When Sc4MoN4 [Cmcm] is calculated with r²SCAN, the unit cell volume is 1722 Å³ and the number of formula units Z is 16.
We ran PBEsol on Ag2Cu3Zn [P4/mmm] and found that its volume of the conventional unit cell (6 atoms) is 80.85 Å³.
We ran r²SCAN on K3TlF6 [P21/c] and found that its volume of the unit cell (20 atoms) is 366.2 Å³ and its volume per atom is 18.31 Å³.
We ran r²SCAN on Ba2BN2H3 [I4mm] and found that its cell volume V (Z = 2) is 254.2 Å³ and its volume per atom is 15.89 Å³.
When MnCrO3 [R3] is calculated with r²SCAN+U, the conventional cell volume (hexagonal axes, 30 atoms) is 297.6 Å³.
We ran r²SCAN+rVV10 on CsCaAs [Pnma] and found that its volume of the conventional unit cell is 398.9 Å³, its number of formula units Z is 4 and its volume per atom is 33.24 Å³.
When Co2Pd3 [R-3m] is calculated with r²SCAN, the unit-cell volume (hexagonal axes) is 202.5 Å³ and the number of atoms in the cell is 15.
When HfZrSe4 [P-4m2] is calculated with PBE, the cell volume V (6 atoms) is 145.1 Å³.
When Li6HfZr2N6 [P-31m] is calculated with r²SCAN, the unit cell volume (15 atoms) is 150.4 Å³.
We ran PBEsol on Hg3SnSe2Te2 [P4mm] and found that its cell volume is 207.5 Å³ and its number of formula units Z is 1.
When Al2CTe [R3m] is calculated with SevenNet-l3i5 (machine-learned potential), the unit-cell volume (hexagonal axes) is 222.4 Å³ and the number of atoms in the cell is 12.
When CoTi2O5 [Cmcm] is calculated with r²SCAN+U, the volume of the unit cell (Z = 4) is 367.4 Å³.
When HfCo2 [Fd-3m] is calculated with r²SCAN (remark: doubtful), the cell volume V (Z = 8) is 327.1 Å³.
When LiCa2NpO6 [P21/c] is calculated with r²SCAN, the unit cell volume is 256.2 Å³, the number of formula units Z is 2 and the volume per atom is 12.81 Å³.
When La2O [P4/mmm] is calculated with r²SCAN+rVV10, the unit cell volume is 68.16 Å³ and the number of atoms in the cell is 3.
When Ba2ZnSe3 [Pnma] is calculated with HSEsol, the unit cell volume is 693.6 Å³ and the number of atoms in the cell is 24.
We ran PBEsol on Hf3ZrO [Pm-3m] and found that its cell volume (Z = 1) is 88.81 Å³.
We ran LAK on TiTaNbN3 [P3m1] and found that its unit cell volume (6 atoms) is 64.31 Å³ and its volume per atom is 10.72 Å³.
When neptunium triiodide (NpI3) [P63/m] is calculated with HSE06, the unit cell volume is 309.7 Å³ and the number of formula units Z is 2.
When Li2Co5O8 [C2/m] is calculated with r²SCAN+U, the volume of the unit cell is 262.8 Å³, the number of formula units Z is 2 and the volume per atom is 8.760 Å³.
We ran r²SCAN on SrMgGa2Al [I-4m2] and found that its conventional cell volume (10 atoms) is 222.1 Å³.
When HOF [P212121] is calculated with PET-OMat-S+D3(BJ) (machine-learned potential), the cell volume is 124.4 Å³, the number of formula units Z is 4 and the volume per atom is 10.36 Å³.
We ran r²SCAN on Ca3NiCrO6 [R-3c] and found that its unit-cell volume (hexagonal axes) is 755.0 Å³ and its number of formula units Z is 6.
We ran PBE+U on BaCdCr4O8 [Imm2] and found that its unit cell volume (Z = 2) is 404.0 Å³.